First-principles data

crystal; space group; case; functional; wire-grid polarisation extinction ratio for 365 nm light [dB]; TM transmittance of the wire-grid polarizer at 365 nm [%]
YCu2Si2; I4/mmm; gap: HSE06, wavelength: 365, period: 100, width: 30, height: 150; Meep, on PBEsol; 29.5; 65
AlVO4; P-1; -; Meep, on r2SCAN+U with the gap of HSE06; 0.0; 96
RuBe4Si; #216; -; Meep, on r2SCAN; 47.7; 59
WReB; Ima2; -; Meep, on r2SCAN; 36.1; 65
anti-ThCr2Si2-type Er2BiO2; -; -; Meep, on r2SCAN; 10.0; 79
Hf2Zr2Os2PdPtSb4; Pmm2; gap: G0W0, wavelength: 365, period: 100, width: 30, height: 150; Meep, on r2SCAN with the gap of G0W0@r2SCAN; 52.5; 58
TiV15O24; #1; -; Meep, on r2SCAN+U with the gap of HSE06; 4.4; 83